According to r2SCAN, YMg2Sn2 in Cmcm has a formation energy relative to the convex hull of 81 meV per atom, an atomisation energy per atom of 3.23 eV/atom, a total DOS at the Fermi energy of 0.30 per eV per atom, a bare linear specific-heat coefficient γb of 3.55 mJ/(mol K²), a density ρ of 5.09 g/cc and a heat of formation with spin-orbit effects included of -0.423 eV/atom. According to r2SCAN, Sc4NCl5 in C2/m has a formation energy relative to the convex hull of 25 meV per atom, an atomisation energy per atom of 4.86 eV/atom, a total DOS at the Fermi energy of 0.14 per eV per atom, a bare linear specific-heat coefficient γb of 3.3 mJ/(mol K²) and a density ρ of 3.20 g/cc.